Computed values

La2AgAlTe5 (Cmc21); r2SCAN+rVV10; m_h* (∥ c) 0.64 mₑ; a-axis hole effective mass 0.91 mₑ; b-axis hole mass m_h,b 2.2 mₑ
LiGaUCl6 (P-31c); r2SCAN+U; m_h* (ab plane) 1.4 mₑ; m_h* (∥ c) 4.6 mₑ
C13H9Cl2N5 (P-1); r2SCAN+rVV10; hole mass m_h at 5 degrees from [10−1] 4.2 mₑ; hole effective mass m_h* at 10° from [010] 8.7 mₑ; hole mass m_h at 23 degrees from [1−11] 24 mₑ
Cr2Ta2O11 (R-3m); r2SCAN+rVV10; m_h* (ab plane) 2.3 mₑ; m_h* (∥ c) 8.4 mₑ
TlBiMn2O6 (R3); r2SCAN+U; m_h* (ab plane) 0.47 mₑ; m_h* (∥ c) 0.90 mₑ
Na2PuGeSe4 (P2/m); r2SCAN+rVV10; a-axis hole effective mass 0.51 mₑ; b-axis hole mass m_h,b 1.0 mₑ; effective hole mass along the ab-plane normal 2.5 mₑ
Ag3TaI2F6 (C2/m); r2SCAN; m_h* (2° from c*) 0.73 mₑ; b-axis hole mass m_h,b 1.1 mₑ; m* of holes at 2° from the a-axis 2.4 mₑ
FrMg4Bi2Sb (P4/mmm); r2SCAN+rVV10; m_h* (ab plane) 0.78 mₑ; m_h* (∥ c) 1.6 mₑ
CsCrP2S7 (C2); r2SCAN; hole effective mass at 15° from the a* axis 3.7 mₑ; m_h at 15° to [001] 6.2 mₑ; b-axis hole mass m_h,b 14 mₑ
Nb2PS10 (P21212); r2SCAN+rVV10; b-axis hole mass m_h,b 1.4 mₑ; a-axis hole effective mass 3.3 mₑ
RbAmO2(CO3) (P63/mmc); r2SCAN; m_h* (ab plane) 1.2 mₑ
SrCa2WO6 (R-3); r2SCAN; m_h* (ab plane) 3.5 mₑ; m_h* (∥ c) 4.1 mₑ